ZrMn6P4 (P-6m2) by GGA-PBE -> density ρ 6.73 g/cc, decomposition energy (negative if stable) 19 meV per atom, cohesive energy per atom 4.67 eV atom⁻¹, electronic density of states at the Fermi level N(E_F) 0.49 per eV per atom
MnVS2 (R-3m) by r²SCAN -> density ρ 4.23 g/cc, decomposition energy (negative if stable) 74 meV per atom, cohesive energy per atom 4.60 eV atom⁻¹
GdTa2Ge2 (P4/mmm) by r²SCAN -> density ρ 11.27 g/cc, cohesive energy per atom 6.06 eV atom⁻¹, electronic density of states at the Fermi level N(E_F) 0.38 per eV per atom
Li2Pd2Sn (P-3m1) by r²SCAN -> density ρ 6.27 g/cc, decomposition energy (negative if stable) 145 meV per atom, cohesive energy per atom 3.36 eV atom⁻¹, electronic density of states at the Fermi level N(E_F) 0.35 per eV per atom
AuVF7 (P1) by r2SCAN+U -> density ρ 4.67 g/cc, decomposition energy (negative if stable) 50 meV per atom
Li2CrO4 (Ccce), no spin by r2SCAN+rVV10 -> density ρ 2.85 g/cc, cohesive energy per atom 4.67 eV atom⁻¹ [measured: Li2CrO4 (phenacite structure, R-3): density = 2.426 g/cm³]
Sr3Sm2Si3O12 (Ia-3d) by r²SCAN -> density ρ 5.10 g/cc, decomposition energy (negative if stable) 62 meV per atom
LaTh2PS4 (P212121) by r2SCAN+rVV10 -> density ρ 6.70 g/cc, cohesive energy per atom 6.34 eV atom⁻¹
Li3SbO4 (lithium orthoantimonate) (P2/c) by r²SCAN -> density ρ 4.55 g/cc, decomposition energy (negative if stable) -42 meV per atom, cohesive energy per atom 4.35 eV atom⁻¹
Mn4PtGa3 (P4/mmm) by r²SCAN -> density ρ 8.98 g/cc, decomposition energy (negative if stable) -17 meV per atom, cohesive energy per atom 3.79 eV atom⁻¹, electronic density of states at the Fermi level N(E_F) 0.28 per eV per atom
Mn2PdF6 (P-31m) by r²SCAN -> density ρ 4.66 g/cc, decomposition energy (negative if stable) 136 meV per atom, cohesive energy per atom 4.15 eV atom⁻¹
ScRu2Si2 (Pbcm) by r²SCAN -> density ρ 6.89 g/cc, cohesive energy per atom 6.05 eV atom⁻¹, electronic density of states at the Fermi level N(E_F) 0.11 per eV per atom
BiBrF2 (C2/m) by optB86b-vdW -> density ρ 6.15 g/cc
PtGeS (P213) by r²SCAN -> density ρ 9.69 g/cc, decomposition energy (negative if stable) 18 meV per atom, cohesive energy per atom 4.83 eV atom⁻¹
ThTe2I2 (C2/m) by vdW-DF3-opt2 -> density ρ 6.31 g/cc, decomposition energy (negative if stable) 4 meV per atom
MgTlAs (F-43m) by r2SCAN+rVV10 -> density ρ 6.85 g/cc, decomposition energy (negative if stable) 292 meV per atom, cohesive energy per atom 2.56 eV atom⁻¹
GaSiS (R-3m) by r2SCAN+rVV10 -> density ρ 3.37 g/cc, decomposition energy (negative if stable) 27 meV per atom, cohesive energy per atom 4.13 eV atom⁻¹
Bi2Sb4Te6Se3 (P-3m1) by r2SCAN+D4 -> density ρ 6.66 g/cc, decomposition energy (negative if stable) 12 meV per atom, electronic density of states at the Fermi level N(E_F) 0.02 per eV per atom
KB2H7 (Pca21) by r²SCAN -> density ρ 1.06 g/cc, cohesive energy per atom 3.24 eV atom⁻¹
Cs3NiO2(O2)2 (P-1) by r2SCAN+U -> density ρ 4.11 g/cc, decomposition energy (negative if stable) 29 meV per atom
Ta6Si2B (Amm2) by GGA-PBE -> density ρ 13.67 g/cc, cohesive energy per atom 7.59 eV atom⁻¹, electronic density of states at the Fermi level N(E_F) 0.49 per eV per atom
LiAu2Al (Fm-3m) by r²SCAN -> density ρ 11.71 g/cc, cohesive energy per atom 3.56 eV atom⁻¹, electronic density of states at the Fermi level N(E_F) 0.24 per eV per atom
CrF3 (chromium(III) fluoride) (R-3c) by r2SCAN+U -> density ρ 3.90 g/cc, decomposition energy (negative if stable) -220 meV per atom [measured: density = 3.78 g/cm³ (specific gravity, anhydrous)]
KLaBi2O6 (R3) by r²SCAN -> density ρ 7.15 g/cc, decomposition energy (negative if stable) 63 meV per atom, cohesive energy per atom 4.50 eV atom⁻¹